Calculations on a-Ge15Te18Se67 (at.%) with r2SCAN+rVV10 (remark: a learned potential made the glass) yield a vibrational entropy at 300 K of 5.26 k_B per atom and a zero-point vibrational energy (ZPVE) of 24.8 meV/atom.